Computed values

With r²SCAN+rVV10 with HSE06 band edges, we obtain for the RbF(100) (Fm-3m)/InN(10-10) (P6_3mc) heterojunction a valence band offset of the film with respect to the substrate of -3.81 eV and a conduction band offset of the film with respect to the substrate of 3.25 eV.
With r²SCAN+rVV10, we obtain for KI(100) (Fm-3m) with a CoSi2(111) (Fm-3m) overlayer a shortest film–substrate distance of 3.20 Å and an interface dipole Δ of 0.96 eV.
With r²SCAN+rVV10, we obtain for NpTeCl (Pmmn) an E_f of -1.78 eV atom⁻¹.
Calculations on KAgZnCl4 (P2_1/m) with r²SCAN+rVV10 yield a potassium 3p occupation number per atom of 6.0, an occupied K 3p band centre relative to the VBM of -12.19 eV, a silver 4d occupation number per atom of 9.9, an occupied Ag 4d band centre relative to the VBM of -1.36 eV, a zinc 3d occupation number per atom of 10 and an occupied Zn 3d band centre relative to the VBM of -5.64 eV.
Calculations on Y5Si3/InGaP2(001) with r²SCAN with HSE06 band edges (remark: this method failed its lab check) yield a barrier height ΦBn of 0.73 eV and a barrier height ΦBp of 1.00 eV.
With r²SCAN + SOC, we obtain for Sr3Ga2P4 (Pnnm) (remark: The undoped crystal's own electrons and holes change the coefficient by 10 μV/K or more up to 10¹⁹ per cm³ at 900 K, and the second set's often at heavier doping and lower temperature too. Those values hang on the gap, and on giving electrons and holes the same relaxation time. r2SCAN usually makes a gap too narrow. HSE06 gives these bands a gap of 1.20 eV) a Seebeck tensor component Saa at 600 K without doping of -531 μV/K, a Seebeck tensor component Saa at 900 K without doping of -322 μV/K, an intrinsic b-axis thermopower at 600 K of 356 μV/K, an intrinsic b-axis thermopower at 900 K of 214 μV/K, a Seebeck coefficient along c at zero doping and T = 600 K of -203 μV/K and a Seebeck coefficient along c at zero doping and T = 900 K of -181 μV/K.
With DFT (r2SCAN), we obtain for Ag3Au8Al2 (P2/m) an unscreened intraband plasma energy of 6.55 eV, a minimum principal-axis bare plasma energy ħω_p,min of 5.74 eV, a −ε′/ε″ (633 nm) of 1.7, a fraction of incident sunlight absorbed by an opaque specimen of 19 %, a luminous transmittance T_lum for a 10 nm thin film of 35 % and a bandwidth of hyperbolic dispersion of 0.00 eV.
With DFT (r2SCAN), we obtain for LuAcO3 (Pnma) a density ρ of 9.75 g/cm^3, an energy above the convex hull of competing phases of -40 meV/atom and a cohesive energy of 7.05 eV atom⁻¹.